Computed values

formula & symmetry & theory & result \\
\hline
theta-Al2O3 & C2/m & MACE-MPA-0 (machine-learned potential) & unit-cell volume (20 atoms) 193.1 Å³; volume per atom 9.657 Å³ \\
AlB4Sb5 & R3m & LDA & unit-cell volume (hexagonal axes, 30 atoms) 590.1 Å³ \\